According to r2SCAN+rVV10, RbNaIrCl6 (P312) has a cell volume V of 268.2 Å³ and a number of formula units Z of 1.
According to PET-OMat-S (machine-learned potential), ReMnAl2Ge2 (P-4m2) has a cell volume V (Z = 1) of 95.90 Å³.